Simulation summary

MoCrB3 in Cmcm / DFT-r2SCAN / formation energy: -0.4 eV per atom
InGeSbTe3 in P3m1 / DFT-PBEsol / formation energy: -0.1 eV per atom
PdCuAl2 in Fm-3m / DFT-PBEsol / formation energy: -0.6 eV per atom
C13H14O7 in C2/c / r2SCAN+rVV10 / formation energy: -0.5 eV per atom
In3Al4P4As3 in R3m / DFT (LDA) / formation energy: -0.4 eV per atom
Ba2NiAuAs2 in P-6m2 / optB86b-vdW (remark: doubtful: it includes the strain energy of another functional's geometry) / formation energy: -0.8 eV per atom
CdBePH in P3m1 / PET-OMAD-S (machine-learned potential) / formation energy: 0.1 eV per atom
ScTh2PN2S in R3m / DFT-r2SCAN / formation energy: -2.0 eV per atom
dithallium sulfide in C2/m / DFT-PBEsol / formation energy: -0.3 eV per atom [measured: Tl2S (R-3): formation enthalpy = -97.1 kJ/mol (298 K)]
SrAuGa in P6_3/mmc / DFT-r2SCAN / formation energy: -0.7 eV per atom
V9O22 in P1 / r2SCAN+U / formation energy: -2.2 eV per atom
La2Pt4ZnSb3 in P-4m2 / DFT-r2SCAN / formation energy: -1.0 eV per atom
LaLuNb2S8 in I-4 / optB88-vdW (remark: doubtful: it includes the strain energy of another functional's geometry) / formation energy: -1.5 eV per atom
Cs4I2O9 in P6_3/mmc / DFT-r2SCAN / formation energy: -1.1 eV per atom
Zn2SSe in I-42d / DFT-HSE06 / formation energy: -0.9 eV per atom
K2BeI4 in P21/m / r2SCAN+rVV10 / formation energy: -1.3 eV per atom
Sr6ZnIn in Cmmm / DFT (LDA) / formation energy: -0.2 eV per atom
Rh2VSn in I4/mmm / r2SCAN, corrected for spin-orbit coupling / formation energy: -0.5 eV per atom
InB6Sb7 in R3 / revTPSS (remark: doubtful: it includes the strain energy of another functional's geometry) / formation energy: 0.4 eV per atom
Fr2LiHoBr6 in Fm-3m / r2SCAN+rVV10 / formation energy: -2.1 eV per atom
Y2RhAuAl4 in Amm2 / DFT-r2SCAN / formation energy: -0.8 eV per atom
Sn2C in Fm-3m / DFT-HSE06 / formation energy: 1.6 eV per atom
Fr2ZnCdAs2 in P-6m2, SL with (m, n) = (2, 2) / DFT-HSE06 / formation energy: -0.4 eV per atom
MgCdS2 in P4/mmm / DFT-HSE06 / formation energy: -1.1 eV per atom
In4S4TeSe in Cm / rev-vdW-DF2 / formation energy: -0.5 eV per atom
Zr3W2AlC2 in P3m1 / DFT-PBEsol / formation energy: -0.3 eV per atom
Ag2ScGaSSe3 in P1 / DFT-PBEsol / formation energy: -0.7 eV per atom
AlGa3TeS2Se in Cm / rev-vdW-DF2 / formation energy: -0.6 eV per atom
ZrFeRhGa in F-43m / DFT-r2SCAN / formation energy: -0.5 eV per atom
Cd6HgS3Te4 in R3m / optB88-vdW (remark: doubtful: it includes the strain energy of another functional's geometry) / formation energy: -0.5 eV per atom
ZrSnO4 in C2/c / DFT-r2SCAN / formation energy: -2.7 eV per atom
KIn2TiCl6 in P-1 / r2SCAN+U+rVV10 / formation energy: -1.6 eV per atom